Q: What does PBEsol give for monoclinic GaZn2Rh (space group P21/m, #11)?
A: The cell volume V is 111.1 Å³, the number of atoms in the cell is 8 and the volume per atom is 13.89 Å³.

Task: estimate the PBE+D3(BJ) result for In2B4N3P3 (space group Amm2).
Answer: cell volume (24 atoms) 363.0 Å³ and volume per atom 15.12 Å³

Task: estimate the PBEsol result for tetragonal GaInAg4O8 (space group I-4, #82).
Answer: conventional cell volume 323.3 Å³ and number of formula units Z 2

Q: What does r2SCAN give for LaSbTe (space group P4/nmm)?
A: The unit-cell volume is 189.8 Å³ and the number of atoms in the cell is 6.